| formula | space group | system | theory | result | observed |
|---|---|---|---|---|---|
| tetragonal Ga<sub>4</sub>Ti<sub>2</sub>Zr | I4/mmm, tetragonal | - | PBEsol+DMFT at 600 K with a fixed double counting, paramagnetic | paramagnet's gap by DMFT 0.0 eV; mass enhancement by DMFT 1.20; electronic heat capacity coefficient γ by DMFT, per formula unit 14.3 mJ/(mol K²); instantaneous local moment by DMFT 1.653 μB; lasting local moment by DMFT 0.23 μB | - |
| YFe2SiC | Cmcm | double counting: fixed, bands: pbesol, kelvin: 600 | PBEsol+DMFT at 600 K with a fixed double counting, paramagnetic | paramagnet's gap by DMFT 0.0 eV; mass enhancement by DMFT 1.92; electronic heat capacity coefficient γ by DMFT, per formula unit 36.2 mJ/(mol K²); paramagnet's largest lasting local moment along one axis by DMFT 0.67 μB; largest instantaneous local moment along one axis by DMFT 1.84 μB | YFe2SiC (Cmcm): band gap 0 eV (a metal, no gap) |